Calculated properties

| Formula | Symmetry | Case | Method | Remark | Result |
|---|---|---|---|---|---|
| In6WO12 | R-3 | F on O's site, site 18f at 0.02 0.18 0.88 | r2SCAN with HSE06 band edges | further charges may be stable | photoluminescence linewidth at 300 K for recombination of a valence-band hole with the defect in charge state 0 0.67 eV |
| MgZn3Se4 | I-42m | Zn vacancy, site 4d at 0 0.5 0.25 | r2SCAN with HSE06 band edges | further charges may be stable | emission bandwidth at 300 K for electron capture by a center of charge -1 0.36 eV |
| orthorhombic Mg3Nb2O8 | Cmce | N incorporated on the O sublattice, crystallographic site 8f, atomic coordinates (0, 0.0, 0.24) | r2SCAN with HSE06 band edges | - | emission bandwidth at 300 K for electron capture by a center of charge 0 0.70 eV |
| γ-Mg2GeO4 | - | F incorporated on the O sublattice | r2SCAN with HSE06 band edges | - | photoluminescence linewidth at 300 K for recombination of a valence-band hole with the defect in charge state 0 0.85 eV |
| CaMg3SiN4 | I41/a | C on N's site, site 16f at 0.05 0.43 0.7 | r2SCAN with HSE06 band edges | - | emission bandwidth at 300 K for electron capture by a center of charge 0 0.57 eV |
| BeGeP2 | I-42d | Be vacancy | r2SCAN with HSE06 band edges | further charges may be stable | photoluminescence linewidth at 300 K for recombination of a valence-band hole with the defect in charge state -2 0.19 eV |
| BiInS3 | Pnma | S on In's site | r2SCAN+rVV10 with HSE06 band edges | - | photoluminescence linewidth at 300 K for recombination of a valence-band hole with the defect in charge state 0 0.48 eV |
| trigonal ZnS | P3m1 | vacancy on the S sublattice, crystallographic site 1a located at 0, 0, 0.34 | r2SCAN with HSE06 band edges | further charges may be stable | photoluminescence linewidth at 300 K for recombination of a valence-band hole with the defect in charge state +1 0.58 eV |
| orthorhombic BeGeN2 | Pna21 | Sb incorporated on the Ge sublattice | r2SCAN with HSE06 band edges | further charges may be stable | photoluminescence linewidth at 300 K for recombination of a valence-band hole with the defect in charge state -1 0.72 eV |
| tetragonal Cu2MgSiS4 | I-42m | vacancy on the S sublattice | r2SCAN with HSE06 band edges | - | emission bandwidth at 300 K for electron capture by a center of charge +2 0.37 eV |
| zinc-blende ZnO | - | Cr incorporated on the Zn sublattice | r2SCAN with HSE06 band edges | further charges may be stable | photoluminescence linewidth at 300 K for recombination of a valence-band hole with the defect in charge state +1 0.65 eV |
| β-TaON | - | vacancy on the O sublattice | HSE06 | further charges may be stable | photoluminescence linewidth at 300 K for recombination of a valence-band hole with the defect in charge state +1 0.51 eV |